First-principles data

At the DFT (r2SCAN) level, β-La2O6W (P2_12_12_1) shows a vibrational entropy (50 K) of 20.7 J/(mol K), a vibrational entropy (100 K) of 61.2 J/(mol K), a vibrational entropy (200 K) of 141.3 J/(mol K), a vibrational entropy (298 K) of 206.1 J/(mol K), a vibrational entropy (600 K) of 342.9 J/(mol K) and a vibrational entropy (1000 K) of 452.7 J/(mol K). In experiments on La2O6W (phase not stated), the standard entropy is 192 J/(mol K).
At the DFT (r2SCAN) level, B2BeNa2O5 (C2/c) shows a vibrational entropy (50 K) of 8 J/(mol K), a vibrational entropy (100 K) of 36 J/(mol K), a vibrational entropy (200 K) of 97 J/(mol K), a vibrational entropy (298 K) of 150 J/(mol K), a vibrational entropy (600 K) of 277 J/(mol K) and a vibrational entropy (1000 K) of 390 J/(mol K).
According to r2SCAN+rVV10, AgInSSe (Cc) has a vibrational entropy (50 K) of 35.6 J/(mol K), a vibrational entropy (100 K) of 73.2 J/(mol K), a vibrational entropy (200 K) of 128.0 J/(mol K), a vibrational entropy (298 K) of 164.4 J/(mol K), a vibrational entropy (600 K) of 232.0 J/(mol K) and a vibrational entropy (1000 K) of 282.8 J/(mol K).
At the DFT (r2SCAN) level, PtSeSn (Pca2_1) shows a vibrational entropy (50 K) of 10.8 J/(mol K), a vibrational entropy (100 K) of 36.6 J/(mol K), a vibrational entropy (200 K) of 78.3 J/(mol K), a vibrational entropy (298 K) of 106.2 J/(mol K), a vibrational entropy (600 K) of 157.2 J/(mol K) and a vibrational entropy (1000 K) of 195.0 J/(mol K).
At the DFT (r2SCAN) level, tetragonal lithium metaborate (LiBO2) shows a vibrational entropy (50 K) of 0.4 J/(mol K), a vibrational entropy (100 K) of 3.6 J/(mol K), a vibrational entropy (200 K) of 17.6 J/(mol K), a vibrational entropy (298 K) of 34.8 J/(mol K), a vibrational entropy (600 K) of 82.8 J/(mol K) and a vibrational entropy (1000 K) of 128.0 J/(mol K). In the lab, LiBO2 (monoclinic, P21/c) shows a standard entropy of 51.7 J/(mol K) (298 K).
According to DFT (r2SCAN), LaIrIn5 (P4/mmm) has a vibrational entropy (50 K) of 49.0 J/(mol K), a vibrational entropy (100 K) of 130.2 J/(mol K), a vibrational entropy (200 K) of 238.0 J/(mol K), a vibrational entropy (298 K) of 304.5 J/(mol K), a vibrational entropy (600 K) of 425.6 J/(mol K) and a vibrational entropy (1000 K) of 513.8 J/(mol K).
According to r2SCAN+rVV10, Br6Pb2Pd (P2_1/c) has a vibrational entropy (50 K) of 99.9 J/(mol K), a vibrational entropy (100 K) of 210.6 J/(mol K), a vibrational entropy (200 K) of 351.0 J/(mol K), a vibrational entropy (298 K) of 437.4 J/(mol K), a vibrational entropy (600 K) of 592.2 J/(mol K) and a vibrational entropy (1000 K) of 706.5 J/(mol K).
At the r2SCAN+U+rVV10 level, F5MoN2 (Immm) shows a vibrational entropy (50 K) of 43.2 J/(mol K), a vibrational entropy (100 K) of 101.6 J/(mol K), a vibrational entropy (200 K) of 189.6 J/(mol K), a vibrational entropy (298 K) of 251.2 J/(mol K), a vibrational entropy (600 K) of 372.8 J/(mol K) and a vibrational entropy (1000 K) of 468.0 J/(mol K).
According to DFT (r2SCAN), Al4Ge2NiY (R-3m) has a vibrational entropy (50 K) of 12.0 J/(mol K), a vibrational entropy (100 K) of 55.2 J/(mol K), a vibrational entropy (200 K) of 146.4 J/(mol K), a vibrational entropy (298 K) of 214.4 J/(mol K), a vibrational entropy (600 K) of 346.4 J/(mol K) and a vibrational entropy (1000 K) of 447.2 J/(mol K).
At the DFT (r2SCAN) level, CaLa2O6Rh (P2_1/c) shows a vibrational entropy (50 K) of 17 J/(mol K), a vibrational entropy (100 K) of 60 J/(mol K), a vibrational entropy (200 K) of 150 J/(mol K), a vibrational entropy (298 K) of 225 J/(mol K), a vibrational entropy (600 K) of 380 J/(mol K) and a vibrational entropy (1000 K) of 504 J/(mol K).
At the DFT (r2SCAN) level, IrO12Y6 (R-3) shows a vibrational entropy (50 K) of 21 J/(mol K), a vibrational entropy (100 K) of 87 J/(mol K), a vibrational entropy (200 K) of 243 J/(mol K), a vibrational entropy (298 K) of 378 J/(mol K), a vibrational entropy (600 K) of 669 J/(mol K) and a vibrational entropy (1000 K) of 901 J/(mol K).
At the r2SCAN+rVV10 level, KNdS4Si (P2_1) shows a vibrational entropy (50 K) of 25.9 J/(mol K), a vibrational entropy (100 K) of 74.2 J/(mol K), a vibrational entropy (200 K) of 155.4 J/(mol K), a vibrational entropy (298 K) of 213.5 J/(mol K), a vibrational entropy (600 K) of 327.6 J/(mol K) and a vibrational entropy (1000 K) of 414.4 J/(mol K).
According to r2SCAN+rVV10, ZrS2 (R-3m) has a vibrational entropy (50 K) of 7.2 J/(mol K), a vibrational entropy (100 K) of 23.7 J/(mol K), a vibrational entropy (200 K) of 57.9 J/(mol K), a vibrational entropy (298 K) of 83.4 J/(mol K), a vibrational entropy (600 K) of 132.9 J/(mol K) and a vibrational entropy (1000 K) of 170.4 J/(mol K). In the lab, ZrS2 (P-3m1) shows a standard entropy of 18.7 cal/(mol K) (298 K).
According to DFT (r2SCAN), La2O11Te4 (C2/c) has a vibrational entropy (50 K) of 44 J/(mol K), a vibrational entropy (100 K) of 134 J/(mol K), a vibrational entropy (200 K) of 296 J/(mol K), a vibrational entropy (298 K) of 422 J/(mol K), a vibrational entropy (600 K) of 682 J/(mol K) and a vibrational entropy (1000 K) of 889 J/(mol K).
According to DFT (r2SCAN), AsCa4OP (I4mm) has a vibrational entropy (50 K) of 17.5 J/(mol K), a vibrational entropy (100 K) of 66.5 J/(mol K), a vibrational entropy (200 K) of 151.9 J/(mol K), a vibrational entropy (298 K) of 212.1 J/(mol K), a vibrational entropy (600 K) of 328.3 J/(mol K) and a vibrational entropy (1000 K) of 415.8 J/(mol K).
According to DFT (r2SCAN), CaFeOSe (Pnma) has a vibrational entropy (50 K) of 11.2 J/(mol K), a vibrational entropy (100 K) of 37.6 J/(mol K), a vibrational entropy (200 K) of 83.2 J/(mol K), a vibrational entropy (298 K) of 116.8 J/(mol K), a vibrational entropy (600 K) of 181.6 J/(mol K) and a vibrational entropy (1000 K) of 231.6 J/(mol K).
According to DFT (r2SCAN), perovskite NaO3Os has a vibrational entropy (50 K) of 4.0 J/(mol K), a vibrational entropy (100 K) of 21.5 J/(mol K), a vibrational entropy (200 K) of 63.5 J/(mol K), a vibrational entropy (298 K) of 99.0 J/(mol K), a vibrational entropy (600 K) of 175.0 J/(mol K) and a vibrational entropy (1000 K) of 235.5 J/(mol K).
At the r2SCAN+rVV10 level, TiSb3S8 (R-3m) shows a vibrational entropy (50 K) of 41 J/(mol K), a vibrational entropy (100 K) of 120 J/(mol K), a vibrational entropy (200 K) of 266 J/(mol K), a vibrational entropy (298 K) of 372 J/(mol K), a vibrational entropy (600 K) of 571 J/(mol K) and a vibrational entropy (1000 K) of 722 J/(mol K).
According to DFT (r2SCAN), InPO4·2H2O (P2_1/c) has a vibrational entropy (50 K) of 12 J/(mol K), a vibrational entropy (100 K) of 43 J/(mol K), a vibrational entropy (200 K) of 108 J/(mol K), a vibrational entropy (298 K) of 164 J/(mol K), a vibrational entropy (600 K) of 300 J/(mol K) and a vibrational entropy (1000 K) of 422 J/(mol K).
According to r2SCAN+rVV10, F4GeZn (P-1) has a vibrational entropy (50 K) of 18.0 J/(mol K), a vibrational entropy (100 K) of 53.4 J/(mol K), a vibrational entropy (200 K) of 117.6 J/(mol K), a vibrational entropy (298 K) of 166.8 J/(mol K), a vibrational entropy (600 K) of 263.4 J/(mol K) and a vibrational entropy (1000 K) of 337.8 J/(mol K).
According to DFT (r2SCAN), ν-DyBO3 (P-1) has a vibrational entropy (50 K) of 6.0 J/(mol K), a vibrational entropy (100 K) of 22.0 J/(mol K), a vibrational entropy (200 K) of 56.5 J/(mol K), a vibrational entropy (298 K) of 85.5 J/(mol K), a vibrational entropy (600 K) of 151.5 J/(mol K) and a vibrational entropy (1000 K) of 209.0 J/(mol K).
At the r2SCAN+U level, Fe3O24P6Sn2Ti (R3) shows a vibrational entropy (50 K) of 65 J/(mol K), a vibrational entropy (100 K) of 191 J/(mol K), a vibrational entropy (200 K) of 443 J/(mol K), a vibrational entropy (298 K) of 659 J/(mol K), a vibrational entropy (600 K) of 1145 J/(mol K) and a vibrational entropy (1000 K) of 1566 J/(mol K).
At the DFT (r2SCAN) level, Al3NdO8Pb2 (Pn-3m) shows a vibrational entropy (50 K) of 41 J/(mol K), a vibrational entropy (100 K) of 105 J/(mol K), a vibrational entropy (200 K) of 223 J/(mol K), a vibrational entropy (298 K) of 318 J/(mol K), a vibrational entropy (600 K) of 524 J/(mol K) and a vibrational entropy (1000 K) of 692 J/(mol K).
According to DFT (r2SCAN), CuHfKSSe2 (Cmcm) has a vibrational entropy (50 K) of 29.4 J/(mol K), a vibrational entropy (100 K) of 84.6 J/(mol K), a vibrational entropy (200 K) of 168.6 J/(mol K), a vibrational entropy (298 K) of 223.8 J/(mol K), a vibrational entropy (600 K) of 325.8 J/(mol K) and a vibrational entropy (1000 K) of 401.4 J/(mol K).
At the DFT (r2SCAN) level, Ta9VO25 (I-4) shows a vibrational entropy (50 K) of 49 J/(mol K), a vibrational entropy (100 K) of 175 J/(mol K), a vibrational entropy (200 K) of 458 J/(mol K), a vibrational entropy (298 K) of 696 J/(mol K), a vibrational entropy (600 K) of 1211 J/(mol K) and a vibrational entropy (1000 K) of 1631 J/(mol K).
At the r2SCAN+rVV10 level, Y3Ag4InS8 (R-3m) shows a vibrational entropy (50 K) of 114 J/(mol K), a vibrational entropy (100 K) of 258 J/(mol K), a vibrational entropy (200 K) of 477 J/(mol K), a vibrational entropy (298 K) of 622 J/(mol K), a vibrational entropy (600 K) of 893 J/(mol K) and a vibrational entropy (1000 K) of 1094 J/(mol K).
According to DFT (r2SCAN), Ba4F2O3 (C2/m) has a vibrational entropy (50 K) of 41.4 J/(mol K), a vibrational entropy (100 K) of 114.3 J/(mol K), a vibrational entropy (200 K) of 231.3 J/(mol K), a vibrational entropy (298 K) of 312.3 J/(mol K), a vibrational entropy (600 K) of 463.5 J/(mol K) and a vibrational entropy (1000 K) of 576.9 J/(mol K).
According to DFT (r2SCAN), Ga6LaPd (P4/mmm) has a vibrational entropy (50 K) of 38.4 J/(mol K), a vibrational entropy (100 K) of 114.4 J/(mol K), a vibrational entropy (200 K) of 228.8 J/(mol K), a vibrational entropy (298 K) of 304.0 J/(mol K), a vibrational entropy (600 K) of 440.0 J/(mol K) and a vibrational entropy (1000 K) of 541.6 J/(mol K).
At the DFT (r2SCAN) level, TmN (thulium nitride) (Fm-3m) shows a vibrational entropy (50 K) of 3.4 J/(mol K), a vibrational entropy (100 K) of 13.4 J/(mol K), a vibrational entropy (200 K) of 32.4 J/(mol K), a vibrational entropy (298 K) of 47.8 J/(mol K), a vibrational entropy (600 K) of 79.2 J/(mol K) and a vibrational entropy (1000 K) of 103.8 J/(mol K).
At the r2SCAN+rVV10 level, BiCuS2 (Pnma) shows a vibrational entropy (50 K) of 24.4 J/(mol K), a vibrational entropy (100 K) of 58.4 J/(mol K), a vibrational entropy (200 K) of 110.8 J/(mol K), a vibrational entropy (298 K) of 146.8 J/(mol K), a vibrational entropy (600 K) of 214.0 J/(mol K) and a vibrational entropy (1000 K) of 264.4 J/(mol K). Experiment gives it a standard entropy of 156 J/(mol K) (298 K, EMF).
At the DFT (r2SCAN) level, MgCr2V2S8 (Imm2) shows a vibrational entropy (50 K) of 22 J/(mol K), a vibrational entropy (100 K) of 86 J/(mol K), a vibrational entropy (200 K) of 222 J/(mol K), a vibrational entropy (298 K) of 330 J/(mol K), a vibrational entropy (600 K) of 542 J/(mol K) and a vibrational entropy (1000 K) of 705 J/(mol K).
At the r2SCAN+U level, La3Ni2O6 (La326) (I4/mmm) shows a vibrational entropy (50 K) of 18 J/(mol K), a vibrational entropy (100 K) of 69 J/(mol K), a vibrational entropy (200 K) of 179 J/(mol K), a vibrational entropy (298 K) of 266 J/(mol K), a vibrational entropy (600 K) of 441 J/(mol K) and a vibrational entropy (1000 K) of 578 J/(mol K).